DFT results

When Ag₂PbSiF₈ [P2/m] is calculated with HSE06, the theoretical E_g^dir is 3.87 eV, the theoretical band-gap energy (incl. SOC) is 3.55 eV and the theoretical minimum direct band gap with spin-orbit coupling is 3.62 eV.